Computed values

formula & symmetry & case & theory & remark & result \\
\hline
rhombohedral Hf$_{2}$AuP & R$\bar{3}$m, rhombohedral & - & r2SCAN & - & CIELAB lightness L* 76; CIELAB a* 3; b* 7; C*$_{ab}$ 8 \\
cubic In$_{3}$GaP$_{4}$ & P$\bar{4}$3m, cubic & gallium vacancy & r2SCAN with HSE06 band edges & - & (+/3+) level relative to the valence band maximum 0.23 eV; (+/3+) level's depth below the conduction band minimum 1.34 eV; (3-/+) level relative to the valence band maximum 1.04 eV; (3-/+) level's depth below the conduction band minimum 0.53 eV \\
hexagonal Zr$_{3}$S & P6$_{3}$22, hexagonal & - & LDA & - & B$_{0}$ 126 GPa \\
orthorhombic Os$_{2}$Ge$_{3}$ & Pbcn, orthorhombic & - & r2SCAN & - & Os 5d orbital occupancy per atom 7.2; barycentre of the filled part of the Os 5d band referenced to the valence band edge E$_{v}$ -2.69 eV; Ge 4s orbital occupancy per atom 1.4; barycentre of the filled part of the Ge 4s band referenced to the valence band edge E$_{v}$ -8.90 eV; Ge 4p orbital occupancy per atom 2.6; barycentre of the filled part of the Ge 4p band referenced to the valence band edge E$_{v}$ -4.11 eV \\
CrRu4Ga3 & I4/mmm & - & r2SCAN & - & Ru quadrupolar coupling magnitude 9.83 MHz; highest Ru NQR frequency 2.95 MHz \\
BaPtSnSi2 & I4mm & - & HSE06 & - & computed band gap 0.00 eV \\
rhombohedral MgHgZn$_{3}$S$_{5}$ & R3m, rhombohedral & - & r2SCAN & without LO-TO splitting & ω$_{max}$(Γ) 393 cm-1 \\
NaHgSb & P63mc & - & r2SCAN+rVV10 & - & sodium electric field gradient (V$_{zz}$) 0.27 ×10²¹ V/m²; η$_{Q}$(Na) 0.00; Na quadrupolar coupling magnitude 0.690 MHz; highest Na NQR frequency 0.345 MHz; antimony electric field gradient (V$_{zz}$) -1.59 ×10²¹ V/m²; η$_{Q}$(Sb) 0.00 \\
CsSmSiS4 & P212121 & - & r2SCAN+rVV10 and r2SCAN & - & C$_{11}$ 48.3 GPa; C$_{12}$ 15.6 GPa; C$_{13}$ 12.1 GPa; C$_{22}$ 67.1 GPa; C$_{23}$ 11.7 GPa; C$_{33}$ 49.3 GPa \\
rhombohedral Ga$_{2}$PbAt$_{6}$ & R3, rhombohedral & - & r2SCAN+rVV10 & - & distance to the convex hull 0.0 meV/atom; volumetric mass density 6.91 g/cm3; formation energy E$_{f}$ calculated with spin–orbit coupling (SOC) -0.328 eV per atom \\
tetragonal Sr$_{4}$Ca$_{3}$Mg & P4/mmm, tetragonal & - & r2SCAN & - & N_4d(E$_{F}$) of Sr in states/(eV·Sr atom) 1.19; N_3d(E$_{F}$) of Ca in states/(eV·Ca atom) 0.67 \\
tetragonal Ru$_{2}$Co$_{2}$Cu$_{2}$AlGa & P4mm, tetragonal & (1,1) superlattice & PBEsol & - & total magnetic moment per atom 0.42 μ_B/atom \\
CdSnAsP & R3m & at 600 K & r2SCAN+rVV10 & metallic, and in good metals electrons carry most of the heat; the lattice part leaves out scattering by electrons, so may be too high & lattice thermal conductivity along the a axis 4.7 W m-1 K-1; κ$_{L}$ along b 4.7 W m-1 K-1; κ$_{lat}$ (c axis) 2.9 W m-1 K-1 \\
rhombohedral Sr$_{2}$Ca(BO$_{3}$)$_{2}$ & R$\bar{3}$m, rhombohedral & - & r2SCAN & - & energy offset between the first and second valence bands 0.15 eV \\
triclinic Ag$_{6}$Al$_{5}$ & P1, triclinic & - & r2SCAN & - & computed band gap 0.00 eV \\
tetragonal HfV$_{2}$WO$_{10}$ & P4, tetragonal & at 10 GPa & PBEsol & - & median of the optical transition energies 5.270 eV \\
tetragonal Ca$_{3}$Cu$_{2}$O$_{4}$Br$_{2}$ & I4/mmm, tetragonal & - & r2SCAN+U+rVV10 & - & distance to the convex hull 0.0 meV/atom; volumetric mass density 4.52 g/cm3 \\
tetragonal Pd$_{3}$Zn & I4/mmm, tetragonal & - & PBEsol & without LO-TO splitting & ω$_{max}$(Γ) 225 cm-1 \\
orthorhombic WO$_{2}$Cl$_{2}$ & Pmc2$_{1}$, orthorhombic & negative charge carriers (e⁻) & HSE06+SOC & - & thermopower at 600 K for a doping level of 1e+18 cm⁻³ -589 uV/K; thermopower at 600 K for a doping level of 1e+19 cm⁻³ -391 uV/K; thermopower at 600 K for a doping level of 1e+20 cm⁻³ -194 uV/K; thermopower at 600 K for a doping level of 1e+21 cm⁻³ -47 uV/K \\
triclinic CaZrSiGeO$_{7}$ & P1, triclinic & - & rigid-ion Morse (force field) & - & θ$_{D}$^el 577.2 K \\
orthorhombic SnSi$_{3}$ & Pmmn, orthorhombic & (010) biaxial strain, ε = -0.75% & TASK & - & computed band gap 0.70 eV \\
Ra2PI & R-3m & - & r2SCAN+rVV10 & - & electron effective mass in the ab plane 0.47 m0; electron effective mass along the c axis 0.48 m0 \\
triclinic Hf$_{7}$ZrO$_{16}$ & P1, triclinic & - & r2SCAN & - & temperature derivative of the valence band maximum energy at 300 K without thermal expansion 0.40 meV/K; VBM ZPR (fixed lattice) 259 meV; phonon-induced shift of the valence band top at T = 300 K in a fixed cell 323 meV \\
Pnma YF3(111) on F-43m ScAuSn(110) & - & - & r2SCAN+rVV10 & - & W$_{sep}$ 1.20 J/m2; closest atomic contact across the interface 2.07 angstrom; dipole potential step across the interface -0.94 eV \\